DFT results

compound; space group; case; theory; transition level above valence band (+1/0) [eV]; transition level below conduction band (+1/0) [eV]
AgMoO6P; P2_1/c; F_O defect, Wyckoff 4e, x = 0.04, y = 0.16, z = 0.76; HSE06; 1.77; 1.58